With r2SCAN+rVV10, we obtain for RbGeBr3 (rubidium germanium tribromide) (I4/mcm) a unit cell volume of 643.0 Å³ and a number of formula units Z of 4.
With PBE+D3(BJ), we obtain for gold indium iodide (AuInI4) (R-3m) a unit cell volume (hexagonal axes, 36 atoms) of 1207 Å³ and a volume per atom of 33.53 Å³.
With r2SCAN, we obtain for YAsS (Cmce) a unit cell volume (24 atoms) of 499.9 Å³ and a volume per atom of 20.83 Å³.
With LDA, we obtain for Ga3In2As3Sb2 (R3m) a unit cell volume (hexagonal axes) of 797.1 Å³ and a number of formula units Z of 3.
With PBEsol, we obtain for TiGa (P4/nmm) a unit cell volume (4 atoms) of 63.76 Å³ and a volume per atom of 15.94 Å³.
Calculations on intermetallic ZrTa5Nb4 (P4/mmm) with r2SCAN yield a unit cell volume (Z = 1) of 185.5 Å³ and a volume per atom of 18.55 Å³.
With BLYP, we obtain for potassium iridium selenide (KIrSe2) (R3m) a unit cell volume (hexagonal axes, Z = 3) of 301.6 Å³.
With PBEsol+D3(BJ), we obtain for Xe (Im-3m) a unit cell volume (2 atoms) of 111.6 Å³.
Calculations on ordered Si0.5Ge0.1Sn0.4 (R3m) with PBEsol yield a unit cell volume (hexagonal axes) of 772.8 Å³, a number of atoms in the cell of 30 and a volume per atom of 25.76 Å³.
With PET-OMAD-S+D3(BJ) (machine-learned potential), we obtain for cuprite red copper oxide a unit cell volume of 73.35 Å³ and a number of atoms in the cell of 6.
With r2SCAN+rVV10, we obtain for cinnabar mercury(II) telluride a unit cell volume (Z = 3) of 185.0 Å³.
With PET-MAD-S 1.6 (machine-learned potential), we obtain for intermetallic Au3Ag2Sn3 (P6_3/mcm) a unit cell volume of 346.7 Å³ and a number of formula units Z of 2.
Calculations on Tl4Br3Cl (P2/c) with r2SCAN+rVV10 yield a unit cell volume of 560.2 Å³, a number of formula units Z of 2 and a volume per atom of 35.01 Å³.
With HSE06, we obtain for V6Pd3NiAg2 (C2/m) a unit cell volume (24 atoms) of 335.4 Å³.
Calculations on NbTiV2Si4 (Pmmm) with PET-OMat-S (machine-learned potential) yield a unit cell volume of 113.6 Å³, a number of atoms in the cell of 8 and a volume per atom of 14.20 Å³.
With PBEsol, we obtain for strontium calcium tantalum oxide (SrCaTa2O6) (Amm2) a unit cell volume (20 atoms) of 239.5 Å³.